Computed values

1. Cd5SSe4 (space group R3m): optB88-vdW E_f -0.61 eV/atom
2. AgCrF₄ (space group Pmna, #53): r²SCAN+U E_f -2.41 eV/atom
3. SrAg2Si2 (space group I4/mmm): DFT-r2SCAN E_f -0.31 eV/atom
4. Li₂BaAsP (space group I4mm, #107): DFT-r2SCAN E_f -1.00 eV/atom
5. Cs₂Au₅In₈ (space group P3̄m1, #164): DFT-r2SCAN E_f -0.29 eV/atom
6. Ba₆Au₂I₃Br (space group C2/m, #12): r²SCAN+rVV10 E_f -1.38 eV/atom
7. CaNb₂S₆ (space group C2/m, #12): DFT-PBEsol E_f -1.05 eV/atom
8. La₅Te₆ (space group C2/m, #12): r²SCAN+rVV10 E_f -1.85 eV/atom
9. RbCeBeSe₃ (space group P2₁/m, #11): r²SCAN+rVV10 E_f -1.58 eV/atom
10. Na₂ScO₆Cl (space group R3̄, #148): DFT-r2SCAN E_f -1.16 eV/atom
11. Ti4NbMn5 (space group P4/mmm): DFT-r2SCAN E_f -0.10 eV/atom
12. TiNiZnIn (space group F4̄3m, #216): DFT-r2SCAN E_f -0.22 eV/atom